NOCl [P21/c] by r²SCAN+rVV10, harmonic, at constant volume => harmonic vibrational heat capacity at 298 K calculated with r2SCAN 60.9 J/(mol K)
La8Ge3AsTe4 [R-3m] by r²SCAN+rVV10 => energy above the convex hull 0.0 meV atom⁻¹, cohesive energy of the solid 5.31 eV atom⁻¹, DOS at the Fermi level 0.20 per eV per atom, unrenormalised electronic heat capacity coefficient 7.5 mJ/(mol K²), density 6.16 g/cm^3, formation energy per atom including spin-orbit coupling -1.611 eV atom⁻¹
Sr3Ni2O6 (strontium nickel oxide) [R-3c] by r²SCAN+U => heat capacity at 50 K and constant volume 33 J/(mol K), heat capacity at 100 K and constant volume 97 J/(mol K), heat capacity at 200 K and constant volume 183 J/(mol K), heat capacity at 298 K and constant volume 222 J/(mol K), heat capacity at 600 K and constant volume 260 J/(mol K), heat capacity at 1000 K and constant volume 268 J/(mol K)
Sc2Te5O13 [P-1] by r²SCAN+rVV10 => vibrational contribution to the entropy at 50 K 36 J/(mol K), vibrational contribution to the entropy at 100 K 116 J/(mol K), vibrational contribution to the entropy at 200 K 286 J/(mol K), vibrational contribution to the entropy at 298 K 426 J/(mol K), vibrational contribution to the entropy at 600 K 728 J/(mol K), vibrational contribution to the entropy at 1000 K 972 J/(mol K)
Ti6Ir2N [C2/m] by DFT-r2SCAN => energy above the convex hull 83 meV atom⁻¹, cohesive energy of the solid 6.16 eV atom⁻¹, DOS at the Fermi level 0.83 per eV per atom, unrenormalised electronic heat capacity coefficient 17.55 mJ/(mol K²), density 8.49 g/cm^3, formation energy per atom including spin-orbit coupling -0.927 eV atom⁻¹
NiTi2S4 (nickel titanium sulfide) [Fd-3m] by DFT-r2SCAN => energy above the convex hull 0.0 meV atom⁻¹, cohesive energy of the solid 5.03 eV atom⁻¹, DOS at the Fermi level 0.25 per eV per atom, unrenormalised electronic heat capacity coefficient 4.13 mJ/(mol K²), density 3.92 g/cm^3
Mo-Pd compound MoPd4 [R-3m] by PBEsol+DMFT => electronic specific-heat coefficient γ 15.210 mJ/(mol K²)
Cr-Mn-Rh compound CrMnRh6 [P4/mmm] by DFT-r2SCAN => energy above the convex hull 7 meV atom⁻¹, cohesive energy of the solid 5.10 eV atom⁻¹, DOS at the Fermi level 1.07 per eV per atom, unrenormalised electronic heat capacity coefficient 20.16 mJ/(mol K²), density 11.02 g/cm^3
Ca2NiO4 (calcium nickel oxide) [I4/mmm] by r²SCAN+U => energy above the convex hull 70 meV atom⁻¹, DOS at the Fermi level 0.47 per eV per atom, unrenormalised electronic heat capacity coefficient 7.70 mJ/(mol K²), density 4.20 g/cm^3
Ru-Co compound RuCo5 [P-62m] by PBEsol+DMFT => electronic specific-heat coefficient γ 36.198 mJ/(mol K²)
Ti-Ni-Au-Al compound TiNiAuAl [F-43m] by DFT-r2SCAN => energy above the convex hull 105 meV atom⁻¹, cohesive energy of the solid 4.57 eV atom⁻¹, DOS at the Fermi level 0.60 per eV per atom, unrenormalised electronic heat capacity coefficient 5.64 mJ/(mol K²), density 9.42 g/cm^3, formation energy per atom including spin-orbit coupling -0.505 eV atom⁻¹
Co-Pd-Pt compound Co4PdPt3 [P-6m2] by PBEsol+DMFT => electronic specific-heat coefficient γ 224.88 mJ/(mol K²)